First-principles data

compound	symmetry	functional	remark	total magnetic moment [μB per formula unit]
lacunar spinel GaV₄S₈	F4̄3m	MS2	-	6.99
Ba₂Pt₃O₈	C2/m	r²SCAN+rVV10	-	0.00
Cs₂NaCuSe₆	C2	r²SCAN+rVV10	-	0.00
MnPaU3N8	I4mm	r2SCAN	-	1.00
La₃MnON₄	I4/mcm	r2SCAN	-	0.00
Lu2CdS4	Fd-3m	r2SCAN	-	0.00
CuNiHfO4	P2/c	r²SCAN+U	-	0.20
ThCuGeP	P4/nmm	r2SCAN	-	0.00
rock-salt scandium monosulphide	Fm3̄m	r2SCAN	-	0.00
Ni₃CdZn₂Al₁₂	P4/mmm	r2SCAN	-	0.00
Si2O3F2	I213	r2SCAN	-	0.00
CaCu₂GeS₄	I4̄2m	r²SCANh	-	0.00
SrGeSe2	P21/c	HSE06	-	0.00
MnAu6Zn2	C2/m	r2SCAN	-	0.00
Cs₂Pb₂O₃	I4₁/a	HSE06	-	0.00
Ca₅MnSe₆	C2/m	r2SCAN	other calculations of this phase find no net moment	5.00
KPt₂P	P4/nmm	r2SCAN	-	0.00
LaYMn₄Ge₄	P4/mmm	r2SCAN	-	0.00
NiPt	R3̄m	PW91	-	1.00
1T-hafnium(IV) selenide	P3̄m1	r²SCAN+D4	-	0.00
NaRaH₃	Imma	r2SCAN	-	0.00
Mg₂ZnP₂	P3m1	r²SCAN+rVV10	-	0.00
Ti3ZnB4	P-6m2	r2SCAN	-	0.00
GaIrO₄	I4₁md	r2SCAN	-	0.00
TiFeO₃	Cmcm	PBE	other calculations of this phase find no net moment	4.00
SnGeTe2	P4/mmm	r2SCAN	-	0.00
CuZn₃Ni₃₆O₄₀	P1̄	HSE06	the magnetic order is undecided	7.00
TiCoNiPt	Pmmm	r2SCAN	-	0.89
AgCoF₆	P1̄	r²SCAN+U+rVV10	-	0.00
HgTa2S4	R32	r²SCAN+rVV10	the magnetic order is undecided	0.38
Hf6FeGa2	P-62m	r2SCAN	-	0.00
Mn6PtGa	P4/mmm	r2SCAN	-	7.49